First-principles data

Compound, Space group, Functional, Cell volume V (Z = 1) [Å³]
Y3RhGa3Si2, P-62m, DFT (PBEsol), 167.8